r2SCAN+rVV10 predicts that monoclinic C₇H₂NBr₂Cl (P2₁/m) has an energy above hull (E_hull) of 309 meV atom⁻¹, a cohesive energy of the solid of 5.08 eV atom⁻¹ and a volumetric mass density of 2.45 g/cc.
r2SCAN+rVV10 gives orthorhombic Pb₂SnS₃ (Imm2) an energy above hull (E_hull) of 35 meV atom⁻¹, a cohesive energy of the solid of 3.74 eV atom⁻¹, a volumetric mass density of 6.80 g/cc and a formation energy with SOC of -0.509 eV atom⁻¹.
r2SCAN predicts that orthorhombic Ca₂BiZnO₅ (Cmc2₁) has an energy above hull (E_hull) of 106 meV atom⁻¹, a cohesive energy of the solid of 4.56 eV atom⁻¹, a volumetric mass density of 5.82 g/cc and a formation energy with SOC of -2.048 eV atom⁻¹.
r2SCAN+rVV10 gives triclinic C₁₁H₅AuCl₂F₅N (P-1) an energy above hull (E_hull) of 318 meV atom⁻¹, a cohesive energy of the solid of 4.91 eV atom⁻¹, a volumetric mass density of 2.69 g/cc and a formation energy with SOC of -0.424 eV atom⁻¹.
r2SCAN+U predicts that orthorhombic Ba₄Cu₂Sc₂O₉ (Fmmm) has an energy above hull (E_hull) of 6 meV atom⁻¹ and a volumetric mass density of 5.54 g/cc.
r2SCAN predicts that monoclinic Sr₂PtTiO₆ (P2₁/c) has an energy above hull (E_hull) of 0.0 meV atom⁻¹, a cohesive energy of the solid of 5.69 eV atom⁻¹, a volumetric mass density of 7.06 g/cc and a formation energy with SOC of -2.604 eV atom⁻¹.
r2SCAN+rVV10 predicts that monoclinic PbBi₂O₄ (C2/m) has an energy above hull (E_hull) of 56 meV atom⁻¹, a cohesive energy of the solid of 4.07 eV atom⁻¹, a volumetric mass density of 9.20 g/cc and a formation energy with SOC of -1.117 eV atom⁻¹.
r2SCAN predicts that monoclinic Ca₅CrN₅ (C2/m) has an energy above hull (E_hull) of 24 meV atom⁻¹, a cohesive energy of the solid of 4.52 eV atom⁻¹ and a volumetric mass density of 2.70 g/cc.
r2SCAN+rVV10 predicts that tetragonal RbCeTe₄ (P4/nbm) has an energy above hull (E_hull) of 5 meV atom⁻¹, a cohesive energy of the solid of 3.67 eV atom⁻¹, a volumetric mass density of 5.56 g/cc and a formation energy with SOC of -1.127 eV atom⁻¹.
r2SCAN predicts that rhombohedral TlAg₂ScF₆ (R-3) has an energy above hull (E_hull) of 38 meV atom⁻¹, a cohesive energy of the solid of 4.25 eV atom⁻¹, a volumetric mass density of 5.70 g/cc and a formation energy with SOC of -2.517 eV atom⁻¹.